r²SCAN+rVV10 predicts that InBr [Fm$\bar{3}$m, #225] has a magnetic moment of 0.0 μB per atom.